Calculated properties

Compound & Space group & Functional & Remark & ΔE relative to the I4mm configuration [meV atom⁻¹] \\
\hline
GdCoPbSi2 & C2 & HISS & doubtful: it includes the strain energy of another functional's geometry & -5.102 \\
PdRh3Ni4As2P2 & Amm2 & HSE12 & doubtful: it includes the strain energy of another functional's geometry & -2.918 \\